According to PBE, alpha-cristobalite GeO2 [No. 92] has a unit-cell volume of 189.4 Å³ and a number of atoms in the cell of 12.